DFT results

r2SCAN+SOC gives electrons in ZrPdSi (Pnma) (remark: The undoped crystal's own electrons and holes change the coefficient by 10 μV/K or more up to 10²⁰ per cm³ at 300 K, up to 10²¹ at 600 K and up to 10²¹ at 900 K, and the second set's often at heavier doping and lower temperature too. Those values hang on the overlap, and on giving electrons and holes the same relaxation time. HSE06 gives these bands no gap) a thermopower at 900 K for a doping level of 1e+18 cm⁻³ of -17 uV/K, a thermopower at 900 K for a doping level of 1e+19 cm⁻³ of -18 uV/K, a thermopower at 900 K for a doping level of 1e+20 cm⁻³ of -26 uV/K and a thermopower at 900 K for a doping level of 1e+21 cm⁻³ of -78 uV/K. r2SCAN+SOC gives conduction electrons in Y3ScS6 (P21/m) a thermopower at 900 K for a doping level of 1e+18 cm⁻³ of -619 uV/K, a thermopower at 900 K for a doping level of 1e+19 cm⁻³ of -423 uV/K, a thermopower at 900 K for a doping level of 1e+20 cm⁻³ of -226 uV/K and a thermopower at 900 K for a doping level of 1e+21 cm⁻³ of -59 uV/K. HSE06+SOC predicts that electrons in MgGa2SiN4 (I-42m) has a thermopower at 900 K for a doping level of 1e+18 cm⁻³ of -484 uV/K, a thermopower at 900 K for a doping level of 1e+19 cm⁻³ of -289 uV/K and a thermopower at 900 K for a doping level of 1e+20 cm⁻³ of -124 uV/K. r2SCAN+SOC gives holes in the valence band of Cu(NH3)2Br (C2/c) a thermopower at 900 K for a doping level of 1e+18 cm⁻³ of 724 uV/K, a thermopower at 900 K for a doping level of 1e+19 cm⁻³ of 526 uV/K, a thermopower at 900 K for a doping level of 1e+20 cm⁻³ of 328 uV/K and a thermopower at 900 K for a doping level of 1e+21 cm⁻³ of 132 uV/K. HSE06+SOC gives holes in the valence band of ZnGeN2 (P21/c) a thermopower at 900 K for a doping level of 1e+18 cm⁻³ of 763 uV/K, a thermopower at 900 K for a doping level of 1e+19 cm⁻³ of 565 uV/K, a thermopower at 900 K for a doping level of 1e+20 cm⁻³ of 368 uV/K and a thermopower at 900 K for a doping level of 1e+21 cm⁻³ of 182 uV/K. r2SCAN+SOC predicts that electrons in C14H10CdN6S2 (P-1) has a thermopower at 900 K for a doping level of 1e+18 cm⁻³ of -721 uV/K, a thermopower at 900 K for a doping level of 1e+19 cm⁻³ of -523 uV/K, a thermopower at 900 K for a doping level of 1e+20 cm⁻³ of -323 uV/K and a thermopower at 900 K for a doping level of 1e+21 cm⁻³ of -112 uV/K. r2SCAN+SOC predicts that conduction electrons in SmN (Fm-3m) (remark: The undoped crystal's own electrons and holes change the coefficient by 10 μV/K or more up to 10¹⁸ per cm³ at 300 K, up to 10¹⁹ at 600 K and up to 10²⁰ at 900 K, and the second set's often at heavier doping and lower temperature too. Those values hang on the gap, and on giving electrons and holes the same relaxation time. r2SCAN usually makes a gap too narrow. In the DFT code and without spin-orbit coupling, HSE06 gives these bands a gap of 0.65 eV) has a thermopower at 900 K for a doping level of 1e+18 cm⁻³ of -61 uV/K, a thermopower at 900 K for a doping level of 1e+19 cm⁻³ of -85 uV/K and a thermopower at 900 K for a doping level of 1e+20 cm⁻³ of -143 uV/K. r2SCAN+SOC predicts that holes in the valence band of PrAuSn (P63mc) (remark: The undoped crystal's own electrons and holes change the coefficient by 10 μV/K or more up to 10²⁰ per cm³ at 300 K, up to 10²⁰ at 600 K and up to 10²⁰ at 900 K, and the second set's often at heavier doping and lower temperature too. Those values, of which some even have their sign reversed, hang on the overlap, and on giving electrons and holes the same relaxation time. r2SCAN can close a real gap. In the DFT code and without spin-orbit coupling, HSE06 gives these bands no gap) has a thermopower at 900 K for a doping level of 1e+18 cm⁻³ of -20 uV/K, a thermopower at 900 K for a doping level of 1e+19 cm⁻³ of -19 uV/K, a thermopower at 900 K for a doping level of 1e+20 cm⁻³ of -12 uV/K and a thermopower at 900 K for a doping level of 1e+21 cm⁻³ of 39 uV/K. r2SCAN+SOC gives conduction electrons in Ag(C4H4N2)(NO2) (C2/c) a thermopower at 900 K for a doping level of 1e+18 cm⁻³ of -724 uV/K, a thermopower at 900 K for a doping level of 1e+19 cm⁻³ of -526 uV/K, a thermopower at 900 K for a doping level of 1e+20 cm⁻³ of -330 uV/K and a thermopower at 900 K for a doping level of 1e+21 cm⁻³ of -152 uV/K. r2SCAN+SOC gives conduction electrons in Y3AsO7 (Cmcm) a thermopower at 900 K for a doping level of 1e+18 cm⁻³ of -602 uV/K, a thermopower at 900 K for a doping level of 1e+19 cm⁻³ of -404 uV/K, a thermopower at 900 K for a doping level of 1e+20 cm⁻³ of -215 uV/K and a thermopower at 900 K for a doping level of 1e+21 cm⁻³ of -73 uV/K. r2SCAN+SOC gives electrons in Ba(BF4)(PF6) (P-62m) a thermopower at 900 K for a doping level of 1e+18 cm⁻³ of -578 uV/K, a thermopower at 900 K for a doping level of 1e+19 cm⁻³ of -380 uV/K and a thermopower at 900 K for a doping level of 1e+20 cm⁻³ of -191 uV/K. r2SCAN+SOC gives holes in the valence band of Ge3TeSe2 (P3m1) (remark: The undoped crystal's own electrons and holes change the coefficient by 10 μV/K or more up to 10¹⁸ per cm³ at 600 K and up to 10¹⁹ at 900 K, and the second set's often at heavier doping and lower temperature too. Those values, of which some even have their sign reversed, hang on the gap, and on giving electrons and holes the same relaxation time. r2SCAN usually makes a gap too narrow. HSE06 gives these bands a gap of 0.55 eV) a thermopower at 900 K for a doping level of 1e+18 cm⁻³ of -48 uV/K, a thermopower at 900 K for a doping level of 1e+19 cm⁻³ of 188 uV/K, a thermopower at 900 K for a doping level of 1e+20 cm⁻³ of 252 uV/K and a thermopower at 900 K for a doping level of 1e+21 cm⁻³ of 105 uV/K. HSE06+SOC predicts that electrons in Mg2V2O7 (C2/c) has a thermopower at 900 K for a doping level of 1e+18 cm⁻³ of -810 uV/K, a thermopower at 900 K for a doping level of 1e+19 cm⁻³ of -611 uV/K, a thermopower at 900 K for a doping level of 1e+20 cm⁻³ of -413 uV/K and a thermopower at 900 K for a doping level of 1e+21 cm⁻³ of -213 uV/K. r2SCAN+SOC gives holes in the valence band of DyNiSb (F-43m) (remark: The undoped crystal's own electrons and holes change the coefficient by 10 μV/K or more up to 10¹⁹ per cm³ at 600 K and up to 10²⁰ at 900 K, and the second set's often at heavier doping and lower temperature too. Those values hang on the gap, and on giving electrons and holes the same relaxation time. In the DFT code and without spin-orbit coupling, HSE06 gives these bands a gap of 0.45 eV) a thermopower at 900 K for a doping level of 1e+18 cm⁻³ of 34 uV/K, a thermopower at 900 K for a doping level of 1e+19 cm⁻³ of 114 uV/K, a thermopower at 900 K for a doping level of 1e+20 cm⁻³ of 232 uV/K and a thermopower at 900 K for a doping level of 1e+21 cm⁻³ of 98 uV/K. r2SCAN+SOC predicts that holes in the valence band of Ga2TiO5 (P21) has a thermopower at 900 K for a doping level of 1e+18 cm⁻³ of 801 uV/K, a thermopower at 900 K for a doping level of 1e+19 cm⁻³ of 602 uV/K, a thermopower at 900 K for a doping level of 1e+20 cm⁻³ of 405 uV/K and a thermopower at 900 K for a doping level of 1e+21 cm⁻³ of 218 uV/K. r2SCAN+SOC gives holes in the valence band of WSe2 (P-6m2) (remark: The undoped crystal's own electrons and holes change the coefficient by 10 μV/K or more up to 10¹⁸ per cm³ at 900 K, and the second set's often at heavier doping and lower temperature too. Those values hang on the gap, and on giving electrons and holes the same relaxation time. r2SCAN usually makes a gap too narrow. HSE06 gives these bands a gap of 1.46 eV) a thermopower at 900 K for a doping level of 1e+18 cm⁻³ of 619 uV/K, a thermopower at 900 K for a doping level of 1e+19 cm⁻³ of 476 uV/K, a thermopower at 900 K for a doping level of 1e+20 cm⁻³ of 281 uV/K and a thermopower at 900 K for a doping level of 1e+21 cm⁻³ of 105 uV/K. r2SCAN+SOC predicts that holes in MgTi4(PO4)6 (R-3) has a thermopower at 900 K for a doping level of 1e+18 cm⁻³ of 726 uV/K, a thermopower at 900 K for a doping level of 1e+19 cm⁻³ of 528 uV/K, a thermopower at 900 K for a doping level of 1e+20 cm⁻³ of 330 uV/K and a thermopower at 900 K for a doping level of 1e+21 cm⁻³ of 136 uV/K. HSE06+SOC predicts that conduction electrons in K4ZnP2 (R-3m) has a thermopower at 900 K for a doping level of 1e+18 cm⁻³ of -479 uV/K, a thermopower at 900 K for a doping level of 1e+19 cm⁻³ of -284 uV/K and a thermopower at 900 K for a doping level of 1e+20 cm⁻³ of -117 uV/K. r2SCAN+SOC gives conduction electrons in beta-Sr2GeN2 (remark: The undoped crystal's own electrons and holes change the coefficient by 10 μV/K or more up to 10²⁰ per cm³ at 300 K, up to 10²⁰ at 600 K and up to 10²⁰ at 900 K, and the second set's often at heavier doping and lower temperature too. Those values hang on the overlap, and on giving electrons and holes the same relaxation time. r2SCAN can close a real gap. HSE06 gives these bands a gap of 0.01 eV) a thermopower at 900 K for a doping level of 1e+18 cm⁻³ of -20 uV/K, a thermopower at 900 K for a doping level of 1e+19 cm⁻³ of -23 uV/K, a thermopower at 900 K for a doping level of 1e+20 cm⁻³ of -44 uV/K and a thermopower at 900 K for a doping level of 1e+21 cm⁻³ of -60 uV/K. r2SCAN+SOC predicts that holes in the valence band of Au4SnP10 (R3m) (remark: The undoped crystal's own electrons and holes change the coefficient by 10 μV/K or more up to 10²⁰ per cm³ at 300 K, up to 10²⁰ at 600 K and up to 10²¹ at 900 K, and the second set's often at heavier doping and lower temperature too. Those values, of which some even have their sign reversed, hang on the overlap, and on giving electrons and holes the same relaxation time. r2SCAN can close a real gap. HSE06 gives these bands no gap) has a thermopower at 900 K for a doping level of 1e+18 cm⁻³ of -18 uV/K, a thermopower at 900 K for a doping level of 1e+19 cm⁻³ of -16 uV/K, a thermopower at 900 K for a doping level of 1e+20 cm⁻³ of 1 uV/K and a thermopower at 900 K for a doping level of 1e+21 cm⁻³ of 62 uV/K. HSE06+SOC predicts that conduction electrons in Ca3InP3 (Pnma) has a thermopower at 900 K for a doping level of 1e+18 cm⁻³ of -572 uV/K, a thermopower at 900 K for a doping level of 1e+19 cm⁻³ of -375 uV/K, a thermopower at 900 K for a doping level of 1e+20 cm⁻³ of -189 uV/K and a thermopower at 900 K for a doping level of 1e+21 cm⁻³ of -55 uV/K. HSE06+SOC gives electrons in LuOI (P4/nmm) a thermopower at 900 K for a doping level of 1e+18 cm⁻³ of -753 uV/K, a thermopower at 900 K for a doping level of 1e+19 cm⁻³ of -555 uV/K, a thermopower at 900 K for a doping level of 1e+20 cm⁻³ of -356 uV/K and a thermopower at 900 K for a doping level of 1e+21 cm⁻³ of -157 uV/K. r2SCAN+SOC predicts that holes in the valence band of Sr2AuSb (Fm-3m) (remark: The undoped crystal's own electrons and holes change the coefficient by 10 μV/K or more up to 10¹⁸ per cm³ at 600 K and up to 10¹⁹ at 900 K, and the second set's often at heavier doping and lower temperature too. Those values hang on the gap, and on giving electrons and holes the same relaxation time. r2SCAN usually makes a gap too narrow. HSE06 gives these bands a gap of 0.70 eV) has a thermopower at 900 K for a doping level of 1e+18 cm⁻³ of 155 uV/K, a thermopower at 900 K for a doping level of 1e+19 cm⁻³ of 408 uV/K, a thermopower at 900 K for a doping level of 1e+20 cm⁻³ of 268 uV/K and a thermopower at 900 K for a doping level of 1e+21 cm⁻³ of 116 uV/K. r2SCAN+SOC predicts that holes in the valence band of β-Ba(OH)2 (remark: The holes are so heavy that they may hop rather than move in bands, which the calculation assumes) has a thermopower at 900 K for a doping level of 1e+18 cm⁻³ of 831 uV/K, a thermopower at 900 K for a doping level of 1e+19 cm⁻³ of 632 uV/K, a thermopower at 900 K for a doping level of 1e+20 cm⁻³ of 434 uV/K and a thermopower at 900 K for a doping level of 1e+21 cm⁻³ of 240 uV/K. r2SCAN+SOC predicts that conduction electrons in BaS3O9 (P21) (remark: The electrons are so heavy that they may hop rather than move in bands, which the calculation assumes) has a thermopower at 900 K for a doping level of 1e+18 cm⁻³ of -776 uV/K, a thermopower at 900 K for a doping level of 1e+19 cm⁻³ of -578 uV/K, a thermopower at 900 K for a doping level of 1e+20 cm⁻³ of -379 uV/K and a thermopower at 900 K for a doping level of 1e+21 cm⁻³ of -173 uV/K. r2SCAN+SOC gives holes in the valence band of Sr2GaGeP (P21/m) (remark: The undoped crystal's own electrons and holes change the coefficient by 10 μV/K or more up to 10¹⁸ per cm³ at 300 K, up to 10¹⁹ at 600 K and up to 10²⁰ at 900 K, and the second set's often at heavier doping and lower temperature too. Those values hang on the gap, and on giving electrons and holes the same relaxation time. r2SCAN usually makes a gap too narrow. HSE06 gives these bands a gap of 0.39 eV) a thermopower at 900 K for a doping level of 1e+18 cm⁻³ of 46 uV/K, a thermopower at 900 K for a doping level of 1e+19 cm⁻³ of 63 uV/K, a thermopower at 900 K for a doping level of 1e+20 cm⁻³ of 122 uV/K and a thermopower at 900 K for a doping level of 1e+21 cm⁻³ of 30 uV/K. HSE06+SOC gives conduction electrons in monoclinic BaBiO3 (C2/m) a thermopower at 900 K for a doping level of 1e+18 cm⁻³ of -175 uV/K, a thermopower at 900 K for a doping level of 1e+19 cm⁻³ of -310 uV/K and a thermopower at 900 K for a doping level of 1e+20 cm⁻³ of -180 uV/K. HSE06+SOC gives conduction electrons in orthorhombic antiperovskite Ca3SiO (Pnma) a thermopower at 900 K for a doping level of 1e+18 cm⁻³ of -200 uV/K, a thermopower at 900 K for a doping level of 1e+19 cm⁻³ of -322 uV/K and a thermopower at 900 K for a doping level of 1e+20 cm⁻³ of -157 uV/K. HSE06+SOC gives conduction electrons in ZnIn3AsSe4 (P1) a thermopower at 900 K for a doping level of 1e+18 cm⁻³ of -382 uV/K, a thermopower at 900 K for a doping level of 1e+19 cm⁻³ of -196 uV/K and a thermopower at 900 K for a doping level of 1e+20 cm⁻³ of -69 uV/K. r2SCAN+SOC gives holes in the valence band of CaGe4O9 (C2) (remark: The holes are so heavy that they may hop rather than move in bands, which the calculation assumes) a thermopower at 900 K for a doping level of 1e+18 cm⁻³ of 886 uV/K, a thermopower at 900 K for a doping level of 1e+19 cm⁻³ of 688 uV/K, a thermopower at 900 K for a doping level of 1e+20 cm⁻³ of 490 uV/K and a thermopower at 900 K for a doping level of 1e+21 cm⁻³ of 291 uV/K. HSE06+SOC predicts that conduction electrons in BaTa2O6 (P-31m) (remark: The electrons are so heavy that they may hop rather than move in bands, which the calculation assumes) has a thermopower at 900 K for a doping level of 1e+18 cm⁻³ of -902 uV/K, a thermopower at 900 K for a doping level of 1e+19 cm⁻³ of -703 uV/K, a thermopower at 900 K for a doping level of 1e+20 cm⁻³ of -505 uV/K and a thermopower at 900 K for a doping level of 1e+21 cm⁻³ of -306 uV/K. r2SCAN+SOC predicts that conduction electrons in BaSeO3 (P21/m) has a thermopower at 900 K for a doping level of 1e+18 cm⁻³ of -760 uV/K, a thermopower at 900 K for a doping level of 1e+19 cm⁻³ of -562 uV/K, a thermopower at 900 K for a doping level of 1e+20 cm⁻³ of -365 uV/K and a thermopower at 900 K for a doping level of 1e+21 cm⁻³ of -178 uV/K.